Computed values

Within r2SCAN+rVV10, Ac₄Ir₂Se in R3̄m is found to have a D(EF) with spin-orbit interaction of 0.20 per eV per atom.